Calculations on ZrCuP2 (#129) with r²SCAN yield a unit cell volume of 120.6 Å³ and a number of formula units Z of 2.